DFT results

r²SCAN+U+rVV10 predicts that the (010) surface of Sm2MnTiO6 (space group P21/c) (remark: 4f levels left out) has a surface semilocal electron affinity of 2.77 eV and a surface semilocal ionisation energy of 4.84 eV.